DFT results

Task: estimate the r²SCAN+U result for Mg2NiWO6 (R3).
Answer: rms thermal displacement of O atoms parallel to c at 298 K 0.076 Å and root mean square atomic displacement (O, ⊥ c, 298 K) 0.071 Å

Task: estimate the r²SCAN+rVV10 result for amorphous C0.48B0.42H0.1 (mass density 1.727 g cm⁻³) (remark: a learned potential made the glass; this method failed its lab check; its conductivities tend to be low).
Answer: thermal conductivity at 300 K from Allen-Feldman theory 1.29 W/(m K) and thermal diffusivity (300 K) 0.721 mm²/s

Task: estimate the r²SCAN result for RuPt5 (P4/mmm).
Answer: reflectance at 450 nm 72 %, reflectance at 550 nm 77 %, reflectance at 633 nm 78 % and reflectance at 650 nm 79 %

Task: estimate the r²SCAN+rVV10 result for monoclinic BaHg2Rb2Se4 (C2/m).
Answer: energy above the convex hull 15 meV atom⁻¹, cohesive energy (E_coh) 2.95 eV/atom, calculated density 5.79 g/cc and formation enthalpy with spin-orbit coupling -1.160 eV/atom

Q: What does r²SCAN give for orthorhombic GaHoPd (Pnma)?
A: The plasma energy is 4.00 eV, the root-mean-square Fermi velocity is 4.81 ×10⁵ m/s, the ρ_0 × λ is 15.4 ×10⁻¹⁶ Ω m², the ħω_p,min is 3.22 eV, the largest principal plasma frequency is 4.37 eV and the ρ_0λ along the best axis is 12.8 ×10⁻¹⁶ Ω m².

Task: estimate the r²SCAN result for monoclinic Cu3O16P4V (Pm).
Answer: plasma energy 0.74 eV, root-mean-square Fermi velocity 1.77 ×10⁵ m/s, ρ_0 × λ 173 ×10⁻¹⁶ Ω m², ħω_p,min 0.02 eV, largest principal plasma frequency 1.07 eV and ρ_0λ along the best axis 81.6 ×10⁻¹⁶ Ω m²

Q: What does MS0 give for trigonal NbNi2TiZn2 (P-3m1)?
A: The formation energy from the elements is -0.29 eV/atom.

Task: estimate the r²SCAN result for tetragonal molybdenum iron boride(100) (P4/mbm) (terminated by a half layer of Fe, with B beneath).
Answer: vertical relaxation of surface iron (negative towards the centre of the slab) -0.07 Å

Task: estimate the r²SCAN result for monoclinic F8KRb2Sn (P2/m).
Answer: formation energy from the elements -2.70 eV/atom

Task: estimate the PBEsol result for orthorhombic Cu8In2PbSb4Sn (Cmmm) (remark: doubtful: it relaxed to a cell whose proportions differ from the given one's by over 8%).
Answer: average volume per atom 19.2 A^3/atom

Task: estimate the r²SCAN+D3(BJ)-ATM result for the (11-20) surface of ScSH (P-6m2) (3.5 Å film).
Answer: E_vac − E_VBM 6.37 eV

Task: estimate the r²SCAN result for orthorhombic GeO8Sn3 (Immm).
Answer: thermal pressure slope ∂P_th/∂T along a at 300 K 3.1 MPa/K, ∂P_b/∂T at constant strain at 300 K 2.5 MPa/K and temperature derivative of thermal pressure in the c direction at 300 K 2.7 MPa/K

Task: estimate the r²SCAN result for orthorhombic AlCaIr (Pbcm).
Answer: N(E_F) with SOC 0.39 per eV per atom and SOC-corrected cohesive energy 4.72 eV/atom

Task: estimate the r²SCAN result for K2EuBe2F8 (R-3m).
Answer: μ_Eu 6.82 Bohr magnetons

Task: estimate the PBEsol result for CaLaCu (Cmcm).
Answer: formation energy from the elements -0.07 eV/atom

Task: estimate the r²SCAN result for YMgNpO6 (P-31c).
Answer: density of states effective mass for electrons 45 mₑ, CB effective density of states at 300 K 7.5e+21 cm⁻³, spacing of the two lowest CBs 0.00 eV, hole eff. mass 3.0 mₑ, hole DOS mass m_dh 3.3 mₑ and effective density of states in the valence band at 300 K 1.5e+20 cm⁻³

Task: estimate the r²SCAN result for tetragonal Co8Pd (I4/mmm).
Answer: calculated density 9.38 g/cc, cohesive energy (E_coh) 4.62 eV/atom and total DOS at the Fermi energy 0.69 per eV per atom

Q: What does r²SCAN+rVV10 shifted to the HSE06 gap give for triclinic C16H24MgN2O8 (P-1)?
A: The RI (long-wavelength limit) is 1.65, the clamped-ion dielectric permittivity ε(∞) is 2.73, the index of refraction at 589 nm is 1.68, the Δn (long-wavelength limit) is 0.261, the birefringence Δn at 589 nm is 0.286 and the Abbe number is 31.

Task: estimate the HSE06 result for an As-vacancy complex (VC–AsC) in cubic diamond (carbon) (remark: shallow levels aren't counted).
Answer: highest charge state in which the defect is stable 1 e and lowest stable net charge -1 e

Q: What does r²SCAN+rVV10 give for C16H10S2 (P-1)?
A: The effective hole mass 20° away from the [1−10] direction is 11 mₑ, the effective mass of holes at 23° to the bc-plane normal is 15 mₑ and the valence-band hole effective mass at an angle of 18° to the reciprocal axis c* is 21 mₑ.

Q: What does r²SCAN+rVV10 give for tetragonal barium ditelluride (I4/mcm)?
A: The pressure dependence ∂ν_i/∂P of the highest-frequency vibration is 3.7 cm-1/GPa, the γ_i of the highest-frequency mode is 0.68, the minimum mode Grüneisen parameter γ_min (ω ≥ 50 cm-1) is 0.61 and the bulk modulus of elasticity is 33 GPa.

Q: What does r²SCAN+DMFT at 600 K with a fixed double counting, paramagnetic give for ScNbMn4 (R3m) (double counting: fixed, bands: r2scan, kelvin: 600)?
A: The DMFT gap in the paramagnetic phase is 0.0 eV, the largest dynamically screened local magnetic moment along a single axis in the paramagnetic phase (DMFT) is 1.08 Bohr magnetons and the largest single-axis instantaneous local moment from dynamical mean-field theory is 2.32 Bohr magnetons.

Q: What does r²SCAN give for orthorhombic AuGe2Mn2 (Pmma)?
A: The calculated density is 9.19 g/cc.

Task: estimate the r²SCAN result for monoclinic Bi11Pd6Tl (Cm).
Answer: bulk elastic modulus 53 GPa

Task: estimate the r²SCAN+rVV10 result for monoclinic Fe2Mg2Se5 (C2/m).
Answer: average volume per atom 21.2 A^3/atom

Task: estimate the r²SCAN result for hexagonal CuSiSr (P63/mmc) (remark: metallic, and in good metals electrons carry most of the heat).
Answer: electronic contribution to the thermal conductivity at 300 K (Wiedemann–Franz law) 34 W/(m K), ratio of bulk to shear moduli (K/G) 2.15, compressional wave velocity 4.83 km s⁻¹, transverse sound velocity 2.59 km s⁻¹, average sound velocity 2.89 km s⁻¹, Debye temperature θ_D 304 K and minimum phonon thermal conductivity 0.70 W/(m K)

Q: What does PBEsol give for cubic Se3TeZn4 (P-43m)?
A: The formation energy from the elements is -0.58 eV/atom.

Q: What does r²SCAN give for orthorhombic Ba5Ga6 (Cmmm)?
A: The calculated bandgap is 0.00 eV.

Q: What does HSE06 give for Ca4Mg4Ru3H22 (P-43m)?
A: The calculated smallest direct band-gap energy E_g,dir is 3.89 eV and the bandgap calculated with spin–orbit coupling (SOC) is 3.85 eV.

Task: estimate the PET-MAD-S 1.6 (machine-learned potential) result for monoclinic PbS5Sn4 (C2/m).
Answer: frequency of the lowest Γ-point optical mode (negative values denote imaginary frequencies) -57.22 cm⁻¹

Task: estimate the r²SCAN result for orthorhombic MgO2Zn (Pmc21).
Answer: max. EO coefficient r_ij 3.33 pm/V, maximum electro-optic figure of merit n³r 21.2 pm/V and maximum electro-optic figure of merit n³r/ε (ε along the field) 2.76 pm/V

Q: What does r²SCAN+rVV10 with HSE06 band edges give for the cubic LiTl(110)/tetragonal CuInTe2(110) interface (remark: this method failed a lab check: a barrier's change between two metals on one substrate)?
A: The electron barrier height is 0.24 eV and the hole barrier height is 0.59 eV.